Calculated properties

* Bi4PbS7 (space group Cm): r²SCAN + spin-orbit coupling valence-band spin splitting Δv 14 meV, linear-in-k valence-band spin-splitting parameter 0.32 eV Å, CB spin splitting 160 meV, SOC-induced spin-splitting parameter α (conduction band) 0.82 eV Å
* C2InKO6 (space group R-3): r²SCAN + spin-orbit coupling valence-band spin splitting Δv 0.00 meV, linear-in-k valence-band spin-splitting parameter 0.00 eV Å, CB spin splitting 0.00 meV, SOC-induced spin-splitting parameter α (conduction band) 0.00 eV Å
* BiKMgS3 (space group P21/m): r²SCAN + spin-orbit coupling valence-band spin splitting Δv 0.00 meV, linear-in-k valence-band spin-splitting parameter 0.00 eV Å, CB spin splitting 0.00 meV, SOC-induced spin-splitting parameter α (conduction band) 0.00 eV Å
* RbNa2TlI4 (space group P2/m): r²SCAN + spin-orbit coupling valence-band spin splitting Δv 0.00 meV, linear-in-k valence-band spin-splitting parameter 0.00 eV Å, CB spin splitting 0.00 meV, SOC-induced spin-splitting parameter α (conduction band) 0.00 eV Å
* C12H22Br2MgN10O6 (space group P-1): r²SCAN + spin-orbit coupling valence-band spin splitting Δv 0.00 meV, linear-in-k valence-band spin-splitting parameter 0.00 eV Å, CB spin splitting 0.00 meV, SOC-induced spin-splitting parameter α (conduction band) 0.00 eV Å
* Ba5Hf2N6 (space group P-1): r²SCAN + spin-orbit coupling valence-band spin splitting Δv 0.00 meV, linear-in-k valence-band spin-splitting parameter 0.00 eV Å, CB spin splitting 0.00 meV, SOC-induced spin-splitting parameter α (conduction band) 0.00 eV Å
* silicon ditelluride (SiTe2) (space group P21/c): r²SCAN + spin-orbit coupling valence-band spin splitting Δv 0.00 meV, linear-in-k valence-band spin-splitting parameter 0.00 eV Å, CB spin splitting 0.00 meV, SOC-induced spin-splitting parameter α (conduction band) 0.00 eV Å
* CsRbSeTe (space group P3m1): r²SCAN + spin-orbit coupling valence-band spin splitting Δv 0.00 meV, CB spin splitting 0.00 meV
* C3H6K2N10O4 (space group P-1): r²SCAN + spin-orbit coupling valence-band spin splitting Δv 0.00 meV, linear-in-k valence-band spin-splitting parameter 0.00 eV Å, CB spin splitting 0.00 meV, SOC-induced spin-splitting parameter α (conduction band) 0.00 eV Å
* AuCuS2Se2 (space group P21/m): r²SCAN + spin-orbit coupling valence-band spin splitting Δv 0.00 meV, linear-in-k valence-band spin-splitting parameter 0.00 eV Å, CB spin splitting 0.00 meV, SOC-induced spin-splitting parameter α (conduction band) 0.00 eV Å
* AgF4Rb3 (space group Pmn21): r²SCAN + spin-orbit coupling valence-band spin splitting Δv 0.00 meV, CB spin splitting 0.00 meV
* Ge2P2S6 (space group Pc): r²SCAN + spin-orbit coupling valence-band spin splitting Δv 0.00 meV, CB spin splitting 9 meV
* Ba2TiGe2O8 (space group P4bm): r²SCAN + spin-orbit coupling valence-band spin splitting Δv 2 meV, CB spin splitting 0.00 meV
* CdMgRb4Sn2 (space group C2/m): r²SCAN + spin-orbit coupling valence-band spin splitting Δv 0.00 meV, linear-in-k valence-band spin-splitting parameter 0.00 eV Å, CB spin splitting 0.00 meV, SOC-induced spin-splitting parameter α (conduction band) 0.00 eV Å
* Cs2H9Mg3Rb (space group R-3m): r²SCAN + spin-orbit coupling valence-band spin splitting Δv 0.00 meV, linear-in-k valence-band spin-splitting parameter 0.00 eV Å, CB spin splitting 0.00 meV, SOC-induced spin-splitting parameter α (conduction band) 0.00 eV Å
* F4MgRbTl (space group I4mm): r²SCAN + spin-orbit coupling valence-band spin splitting Δv 2 meV, CB spin splitting 39 meV
* Li2PbGeCl6 (space group R3): r²SCAN + spin-orbit coupling valence-band spin splitting Δv 15 meV, linear-in-k valence-band spin-splitting parameter 0.09 eV Å, CB spin splitting 210 meV, SOC-induced spin-splitting parameter α (conduction band) 0.79 eV Å
* H4KLiN2O6S2 (space group P21): r²SCAN + spin-orbit coupling valence-band spin splitting Δv 0.00 meV, CB spin splitting 0.00 meV
* Cl4I2O6Pb3 (space group C2/c): r²SCAN + spin-orbit coupling valence-band spin splitting Δv 0.00 meV, linear-in-k valence-band spin-splitting parameter 0.00 eV Å, CB spin splitting 0.00 meV, SOC-induced spin-splitting parameter α (conduction band) 0.00 eV Å
* As3GeSi2 (space group C2/m): r²SCAN + spin-orbit coupling valence-band spin splitting Δv 0.00 meV, linear-in-k valence-band spin-splitting parameter 0.00 eV Å, CB spin splitting 0.00 meV, SOC-induced spin-splitting parameter α (conduction band) 0.00 eV Å
* MgSeO3·6H2O (space group R3): r²SCAN + spin-orbit coupling valence-band spin splitting Δv 1 meV, CB spin splitting 110 meV
* Cs2TlCd2F7 (space group I4/mmm): r²SCAN + spin-orbit coupling valence-band spin splitting Δv 0.00 meV, linear-in-k valence-band spin-splitting parameter 0.00 eV Å, CB spin splitting 0.00 meV, SOC-induced spin-splitting parameter α (conduction band) 0.00 eV Å
* RbNa(SH)2 (space group I4/m): r²SCAN + spin-orbit coupling valence-band spin splitting Δv 0.00 meV, linear-in-k valence-band spin-splitting parameter 0.00 eV Å, CB spin splitting 0.00 meV, SOC-induced spin-splitting parameter α (conduction band) 0.00 eV Å
* CaO9Sr2Ti3 (space group Fmm2): r²SCAN + spin-orbit coupling valence-band spin splitting Δv 0.00 meV, CB spin splitting 7 meV
* Bi7Nb3O18 (space group P1): r²SCAN + spin-orbit coupling valence-band spin splitting Δv 5 meV, CB spin splitting 18 meV, SOC-induced spin-splitting parameter α (conduction band) 0.23 eV Å
* CsHfNO (space group Pca21): r²SCAN + spin-orbit coupling valence-band spin splitting Δv 0.00 meV, CB spin splitting 210 meV
* Ba2Bi2O2Te3 (space group C2/m): r²SCAN + spin-orbit coupling valence-band spin splitting Δv 0.00 meV, linear-in-k valence-band spin-splitting parameter 0.00 eV Å, CB spin splitting 0.00 meV, SOC-induced spin-splitting parameter α (conduction band) 0.00 eV Å
* As4Ba2Sr3 (space group P21/c): r²SCAN + spin-orbit coupling valence-band spin splitting Δv 0.00 meV, linear-in-k valence-band spin-splitting parameter 0.00 eV Å, CB spin splitting 0.00 meV, SOC-induced spin-splitting parameter α (conduction band) 0.00 eV Å
* BBa2Cl17Zr6 (space group I4/m): r²SCAN + spin-orbit coupling valence-band spin splitting Δv 0.00 meV, linear-in-k valence-band spin-splitting parameter 0.00 eV Å, CB spin splitting 0.00 meV, SOC-induced spin-splitting parameter α (conduction band) 0.00 eV Å
* C9H13NO4 (space group P21): r²SCAN + spin-orbit coupling valence-band spin splitting Δv 0.00 meV, CB spin splitting 0.00 meV
* CeNaO3Rb (space group P21/m): r²SCAN + spin-orbit coupling valence-band spin splitting Δv 0.00 meV, linear-in-k valence-band spin-splitting parameter 0.00 eV Å, CB spin splitting 0.00 meV, SOC-induced spin-splitting parameter α (conduction band) 0.00 eV Å
* C3H6ClNO (space group P21/c): r²SCAN + spin-orbit coupling valence-band spin splitting Δv 0.00 meV, linear-in-k valence-band spin-splitting parameter 0.00 eV Å, CB spin splitting 0.00 meV, SOC-induced spin-splitting parameter α (conduction band) 0.00 eV Å